First-principles data

crystal & space group & theory & remark & result \\
\hline
monoclinic GeMo$_2$O$_7$ & P2/c, no. 13 & r²SCAN+rVV10 & - & net moment per formula unit 0.00 μB \\
hexagonal LiBeB$_3$N$_4$ & P6$_3$/mmc, no. 194 & r²SCAN+rVV10 & - & magnetic moment 0.00 μB/formula unit \\
monoclinic AgCdAlTe$_3$ & Cm, no. 8 & DFT (r2SCAN) & - & magnetic moment per formula unit 0.00 μB \\
Nb2MoPd2 & I4/mmm & DFT (r2SCAN) & - & net moment 0.00 μB/formula unit \\
orthorhombic Sr$_2$CoO$_3$H & Immm, no. 71 & DFT (PBEsol) & another spin order may be lower & total spin moment 1.09 μB per formula unit \\
tetragonal MnCoGa & I4mm, no. 107 & HSE12s & - & magnetic moment per formula unit 6.12 μB \\
Fe2C & I4/mcm & PBEsol+SOC & another spin order may be lower & total spin moment 3.29 μB per formula unit \\
trigonal HgCdTe$_2$ & P3m1, no. 156 & DFT (r2SCAN) & - & magnetic moment 0.00 μB per formula unit \\
tetragonal ScPt$_5$Si & P4/mmm, no. 123 & DFT (r2SCAN) & - & net moment per formula unit 0.00 μB \\
cubic VMn$_2$Sn & Fm-3m, no. 225 & DFT (PBE) & doubtful & total moment μ$_{tot}$ 0.99 μB per formula unit \\
hexagonal Mn$_3$GaC$_2$ & P6$_3$/mmc, no. 194 & DFT (r2SCAN) & - & total spin moment 0.00 μB/formula unit \\
tetragonal BaCuSF & P4/nmm, no. 129 & hybrid DFT (HSE06) & - & net moment 0.00 μB/formula unit \\
CuTl2As & R3m & DFT (r2SCAN) & - & net magnetic moment 0.00 μB/formula unit \\
H4MnO2Cl2 & C2/m & DFT-LDA & not the ground state & total magnetic moment 5.00 μB per formula unit \\
tetragonal Rb$_3$Mn$_2$Cl$_7$ & I4/mmm, no. 139 & r²SCAN+U+rVV10 & - & net magnetic moment 0.00 μB per formula unit \\
tetragonal Li$_8$MgGe & P4/m, no. 83 & DFT (PBE) & - & net moment per formula unit 0.00 μB \\
Mn2Ni5As3 & Cmc21 & DFT (r2SCAN) & - & net moment 7.26 μB/formula unit \\
orthorhombic Be$_2$B$_2$O$_5$ & Cmc2$_1$, no. 36 & DFT (r2SCAN) & - & total spin moment per formula unit 0.00 μB \\
Cu3In8GaSe14 & P1 & DFT (r2SCAN) & - & magnetic moment per formula unit 0.00 μB \\
triclinic Fe$_2$OBr$_4$ & P1, no. 1 & DFT (PBE) & - & net moment 0.00 μB/formula unit \\
orthorhombic Sr$_2$MnGaO$_5$ & Fmmm, no. 69 & r²SCAN+U & - & total spin moment 0.00 μB per formula unit \\
tetragonal Sr$_2$Sb & I4/mmm, no. 139 & DFT (PBEsol) & - & net magnetic moment 0.00 μB per formula unit \\
orthorhombic KCuHfSe$_3$ & Cmcm, no. 63 & hybrid DFT (HSE06) & - & total magnetic moment 0.00 μB/formula unit \\
orthorhombic Co$_4$PtNiAl$_2$ & Cmmm, no. 65 & DFT (PBEsol) & another spin order may be lower & magnetic moment per formula unit 5.42 μB \\
orthorhombic BaMgVN$_3$ & Cmcm, no. 63 & DFT (r2SCAN) & - & magnetic moment 0.00 μB per formula unit \\
cubic RhPd$_3$Zn$_4$ & Im-3m, no. 229 & DFT (r2SCAN) & - & magnetic moment per formula unit 0.00 μB \\
tetragonal TaCo$_5$Zn$_4$ & P4/mmm, no. 123 & r²SCAN+rVV10 & another spin order may be lower & magnetic moment 6.18 μB/formula unit \\
SrCo2(AsO4)2 & P-3 & r²SCAN+U & - & net moment m per formula unit 0.00 μB \\
cubic MnFe & Pm-3m, no. 221 & MS2 & other calculations of this phase find no net moment & total spin moment per formula unit 3.07 μB \\
orthorhombic BiCdS$_2$Cl & Pnma, no. 62 & r²SCAN+rVV10 & - & net moment m per formula unit 0.00 μB \\
orthorhombic Eu$_3$Sb$_4$S$_9$ & Pnma, no. 62 & r²SCAN0 & - & net moment m per formula unit 21.00 μB \\
cubic Ti$_2$CuZn & Fm-3m, no. 225 & DFT (r2SCAN) & - & net moment 1.67 μB/formula unit \\